DFT results

Within SCAN+rVV10, TiGe3C4 (R3m) is found to have a conventional cell volume (hexagonal axes) of 292.7 Å³ and a number of formula units Z of 3. Within DFT (r2SCAN), RhPO4 (Imma) is found to have a unit cell volume (Z = 12) of 879.8 Å³ and a volume per atom of 12.22 Å³. Within r²SCAN+rVV10, B2AsP (I-42d) is found to have a conventional cell volume of 201.1 Å³ and a number of atoms in the cell of 16. Within r²SCAN+rVV10, CuScS2 (P3m1) is found to have a volume of the unit cell of 71.64 Å³ and a number of formula units Z of 1. Within r²SCAN+rVV10, C2H24Co2N22O8 (P-1) is found to have a unit cell volume (Z = 1) of 486.6 Å³ and a volume per atom of 8.390 Å³. Within PET-MAD-S 1.6 (machine-learned potential), ZrRhPdAu (Pmmm) is found to have a volume of the unit cell of 65.32 Å³ and a number of atoms in the cell of 4. HgVBr2 (P2/c) was studied in r²SCAN+U+rVV10, where its unit cell volume equals 223.8 Å³, its number of atoms in the cell equals 8 and its volume per atom equals 27.97 Å³. Within WC, InScO3 (P3m1) is found to have a unit-cell volume of 58.20 Å³ and a number of atoms in the cell of 5. TaPtAl (F-43m) was studied in DFT-PBEsol, where its unit cell volume (12 atoms) equals 217.3 Å³. Nb2CoAl3 (R-3m) was studied in DFT (r2SCAN), where its unit cell volume (hexagonal axes, Z = 3) equals 264.3 Å³. Lu2Ge2O7 (C2/m) was studied in DFT (r2SCAN), where its unit cell volume (22 atoms) equals 300.6 Å³. fcc Ni was studied in PW91, where its unit-cell volume (4 atoms) equals 43.57 Å³.